At the DFT (r2SCAN) level, ErThAl4 [P6/mmm, no. 191] shows a volume of the unit cell of 129.2 Å³, a number of formula units Z of 1 and a volume per atom of 21.53 Å³.
At the PET-OMAD-S (machine-learned potential) level, cooperite (PtS) shows a volume of the conventional unit cell of 73.18 Å³ and a number of formula units Z of 2.
At the DFT (r2SCAN) level, PbP [Pmma, no. 51] shows a volume of the conventional unit cell of 118.6 Å³ and a number of formula units Z of 2.
At the revPBE+D3(BJ)+U level, ordered Mg0.5Zn0.5O [R-3m, no. 166] shows a cell volume V (hexagonal axes) of 108.5 Å³ and a number of atoms in the cell of 12.
At the PET-OMat-S (machine-learned potential) level, Pb2CdSnTe4 [Cccm, no. 66] shows a volume of the conventional unit cell (32 atoms) of 1060 Å³.
At the MACE-MPA-0+D3(BJ) (machine-learned potential) level, ε-GaSe shows a volume of the unit cell (Z = 4) of 196.7 Å³.
At the MS2 level, LiTiPdAl [F-43m] (remark: doubtful: the cell isn't fully relaxed) shows a unit cell volume (Z = 4) of 229.0 Å³.
According to DFT (r2SCAN), ZrVSi [P4/nmm, no. 129] has a conventional cell volume (Z = 2) of 97.86 Å³.